Calculated properties

Q: What does an optimally tuned hybrid (PBE-based) give for CaHgMo2O8 [I-4]?
A: The tuned share of exact exchange at short range is 19.9 % and the spread of the Wannier function that it's tuned on is 1.11 Å².